First-principles data

With r2SCAN+rVV10, we obtain for tetragonal Fr<sub>2</sub>PdH<sub>4</sub> [P4<sub>2</sub>/mnm, #136] an EFG tensor eigenvalue V<sub>zz</sub> for Fr of 10.4 ×10²¹ V/m² and an electric field gradient asymmetry η at the francium nucleus of 0.00.

With r2SCAN+rVV10, we obtain for Y5Sb3 [P63/mcm] an EFG tensor eigenvalue V<sub>zz</sub> for Sb of 6.68 ×10²¹ V/m², an electric field gradient asymmetry η at the antimony nucleus of 0.18, an absolute value of eQV_zz/h at the antimony nucleus of 87.7 MHz and a highest nuclear quadrupole resonance frequency of antimony of 26.1 MHz.

With r²SCAN, we obtain for monoclinic Y<sub>2</sub>Al<sub>3</sub>Si<sub>2</sub> [C2/m, #12] an EFG tensor eigenvalue V<sub>zz</sub> for Y of -2.48 ×10²¹ V/m², an electric field gradient asymmetry η at the yttrium nucleus of 0.69, an EFG tensor eigenvalue V<sub>zz</sub> for Si of 2.02 ×10²¹ V/m² and an electric field gradient asymmetry η at the silicon nucleus of 0.60.

With r2SCAN+rVV10, we obtain for orthorhombic Rb<sub>2</sub>CuP [Cmcm, #63] an EFG tensor eigenvalue V<sub>zz</sub> for Rb of -3.59 ×10²¹ V/m², an electric field gradient asymmetry η at the rubidium nucleus of 0.21, an absolute value of eQV_zz/h at the rubidium nucleus of 11.6 MHz, a highest nuclear quadrupole resonance frequency of rubidium of 5.83 MHz, an EFG tensor eigenvalue V<sub>zz</sub> for Cu of -10.4 ×10²¹ V/m² and an electric field gradient asymmetry η at the copper nucleus of 0.04.

Calculations on Fr2NbBr5Cl [I4mm] with r2SCAN+rVV10 yield an EFG tensor eigenvalue V<sub>zz</sub> for Cl of 5.89 ×10²¹ V/m², an electric field gradient asymmetry η at the chlorine nucleus of 0.00, an absolute value of eQV_zz/h at the chlorine nucleus of 11.6 MHz and a highest nuclear quadrupole resonance frequency of chlorine of 5.82 MHz.

With r2SCAN+rVV10, we obtain for Rb6VP4 [P63mc] an EFG tensor eigenvalue V<sub>zz</sub> for V of 0.03 ×10²¹ V/m².

With r²SCAN, we obtain for orthorhombic Pd<sub>3</sub>Pt<sub>3</sub>Ge<sub>2</sub> [Pmmm, #47] an EFG tensor eigenvalue V<sub>zz</sub> for Ge of -0.14 ×10²¹ V/m², an absolute value of eQV_zz/h at the germanium nucleus of 0.661 MHz and a highest nuclear quadrupole resonance frequency of germanium of 0.109 MHz.

With r²SCAN, we obtain for orthorhombic Sr<sub>2</sub>NiCuAl<sub>4</sub> [Amm2, #38] an EFG tensor eigenvalue V<sub>zz</sub> for Ni of -2.14 ×10²¹ V/m², an electric field gradient asymmetry η at the nickel nucleus of 0.58, an absolute value of eQV_zz/h at the nickel nucleus of 8.38 MHz, a highest nuclear quadrupole resonance frequency of nickel of 4.42 MHz, an EFG tensor eigenvalue V<sub>zz</sub> for Cu of 1.94 ×10²¹ V/m² and an electric field gradient asymmetry η at the copper nucleus of 0.82.

With r²SCAN, we obtain for orthorhombic Sr<sub>2</sub>AmO<sub>4</sub> [Pbam, #55] an EFG tensor eigenvalue V<sub>zz</sub> for Sr of -4.96 ×10²¹ V/m², an electric field gradient asymmetry η at the strontium nucleus of 0.54, an absolute value of eQV_zz/h at the strontium nucleus of 36.6 MHz and a highest nuclear quadrupole resonance frequency of strontium of 5.95 MHz.

Calculations on YTi2Pd9 [P4/mmm] with r²SCAN yield an EFG tensor eigenvalue V<sub>zz</sub> for Y of 0.62 ×10²¹ V/m², an electric field gradient asymmetry η at the yttrium nucleus of 0.00, an EFG tensor eigenvalue V<sub>zz</sub> for Ti of -0.43 ×10²¹ V/m², an electric field gradient asymmetry η at the titanium nucleus of 0.00, an absolute value of eQV_zz/h at the titanium nucleus of 2.54 MHz and a highest nuclear quadrupole resonance frequency of titanium of 0.545 MHz.

With r2SCAN+rVV10, we obtain for trigonal RbGaPaBr<sub>6</sub> [P-31c, #163] an EFG tensor eigenvalue V<sub>zz</sub> for Rb of 0.95 ×10²¹ V/m², an electric field gradient asymmetry η at the rubidium nucleus of 0.00, an absolute value of eQV_zz/h at the rubidium nucleus of 3.08 MHz, a highest nuclear quadrupole resonance frequency of rubidium of 1.54 MHz, an EFG tensor eigenvalue V<sub>zz</sub> for Ga of 0.38 ×10²¹ V/m² and an electric field gradient asymmetry η at the gallium nucleus of 0.00.

With r2SCAN+U+rVV10, we obtain for cubic Tl<sub>2</sub>CuCrBr<sub>6</sub> [Fm-3m, #225] an EFG tensor eigenvalue V<sub>zz</sub> for Tl of -0.194 ×10²¹ V/m², an electric field gradient asymmetry η at the thallium nucleus of 0.00, an EFG tensor eigenvalue V<sub>zz</sub> for Cu of 0.64 ×10²¹ V/m², an electric field gradient asymmetry η at the copper nucleus of 0.00, an absolute value of eQV_zz/h at the copper nucleus of 3.40 MHz and a highest nuclear quadrupole resonance frequency of copper of 1.70 MHz.